* Cu8Bi (P-3, trigonal): DFT (r2SCAN) density 9.27 g/cm³, energy above competing phases 20 meV/atom, cohesive energy 3.70 eV/atom, states at Fermi level 0.28 per eV per atom
* amorphous Si73Sc27 oxynitride with 21% N: a learned potential density 2.784 g/cm³, number density 76.439 atoms/nm³, mean coordination of the cations 4.409
* CsAlTiO4 (Pna2_1, orthorhombic): r²SCAN+rVV10 density 3.61 g/cm³, energy above competing phases 1 meV/atom, cohesive energy 6.08 eV/atom
* amorphous Hf57Ta37Zr6 oxide: r²SCAN+rVV10 (remark: a learned potential made the glass) density 8.43 g/cm³